Calculations on CsTl2SbBr6 in R3 with r2SCAN+rVV10 yield an E(VB) − E(VB−1) of 0.15 eV.